Computed values

orthorhombic CrNa$_{2}$OF$_{4}$ in Cmcm / PBE+U / volume of the conventional unit cell (32 atoms): 474.2 Å³